First-principles data

- CuZr3O (Cmcm): r²SCAN maximum phonon energy 54 meV
- ordered Hf0.2Zr0.8C (I4/mmm): PBEsol with spin–orbit coupling maximum phonon energy 83 meV
- InTa2Ti2 (I4/mmm): PBEsol with spin–orbit coupling maximum phonon energy 31 meV